With PET-OMat-S (machine-learned potential), we obtain for cubic PdTe₂ (No. 205) a volume of the conventional unit cell (12 atoms) of 299.2 Å³.
With DFT-r2SCAN, we obtain for tetragonal Ta₉O₂₁(PO₄) (No. 82) a volume of the conventional unit cell of 934.5 Å³ and a number of formula units Z of 2.
Calculations on trigonal BaHfP₂O₈ (No. 164) with SevenNet-0+D3(BJ) (machine-learned potential) yield a volume of the conventional unit cell of 181.5 Å³ and a number of formula units Z of 1.
With DFT-PBE, we obtain for trigonal InAlPAs (No. 156) a volume of the conventional unit cell of 99.29 Å³, a number of atoms in the cell of 4 and a volume per atom of 24.82 Å³.
Calculations on cubic double perovskite Sr₂MgMoO₆ with DFT-r2SCAN yield a volume of the conventional unit cell of 492.5 Å³ and a number of atoms in the cell of 40.
Calculations on SrRuHgH6 (R3m) with AM05 yield a volume of the conventional unit cell (hexagonal axes) of 300.6 Å³, a number of atoms in the cell of 27 and a volume per atom of 11.13 Å³.
Calculations on rhombohedral Au₃O₂ (No. 166) with MACE-MPA-0 (machine-learned potential) yield a volume of the conventional unit cell (hexagonal axes) of 260.3 Å³ and a number of atoms in the cell of 15.
With HSE06+D3(BJ), we obtain for NiO2 (P63mc) a volume of the conventional unit cell of 58.00 Å³ and a number of atoms in the cell of 6.